Simulation summary

Crystal; Space group; Case; measured; Theory; Theoretical bandgap energy [eV]
monoclinic YWO4Br; No. 12; -; -; DD-r2SCANH with spin-orbit coupling; 4.47
cubic BaTiO3; -; -; band gap = 3.41 eV (thermal gap from high-temperature equilibrium conductivity (above 600 C), conductivity minimum vs PO2); GW (G₀W₀@PBE); 3.05
CeTi2O6; C2/c; -; CeTi2O6 (C2/m): band gap = 2.7 eV; HSE06; 3.20
tetragonal ThIr2Be2; No. 139; NM calculation; -; r2SCAN; 0.00